DFT results

Compound; Space group; Method; Single-crystal elastic constant C11 [GPa]; Single-crystal elastic constant C12 [GPa]; Single-crystal elastic constant C13 [GPa]; Single-crystal elastic constant C33 [GPa]; Single-crystal elastic constant C44 [GPa]; Single-crystal elastic constant C66 [GPa]
HfZrTiIn; P4/nmm; r2SCAN; 152; 96.4; 62.0; 135; 65.4; 96.6